With DFT-r2SCAN, we obtain for GeSi₂ (space group P3m1) a conventional cell volume of 250.7 Å³, a number of formula units Z of 4 and a volume per atom of 20.89 Å³.